fluorite CdF2 (space group Fm-3m)
functional: a learned potential, harmonic, on a structure that the potential relaxed and DFT didn't
MLIP ratio of the top to the bottom of the first phonon gap (1 if gapless): 1
vibrational zero-point energy calculated with a machine learning force field: 42.9 meV per atom
vibrational entropy at 298 K from a machine-learning potential: 81.0 J/(mol K)
observed: standard entropy 77.4 J/(mol K) (single crystal, 298 K)

amorphous W62N38
functional: r2SCAN meta-GGA
remark: a learned potential made the glass
S_vib(300 K): 3.15 k_B per atom
zero-point energy: 54.9 meV per atom

chalcopyrite MgSiP2
functional: DFT (PBEsol)
mean coefficient of linear thermal expansion at room temperature: 1.672 ppm/K
thermodynamic Grüneisen parameter γth at room temperature: 0.221
constant-pressure heat capacity at room temperature: 83.44 J/(mol K)
third-law entropy at 298.15 K: 92.04 J/(mol K)

CrB4 (space group Pnnm)
functional: PBEsol+DMFT
Sommerfeld coefficient: 1.275 mJ/(mol K²)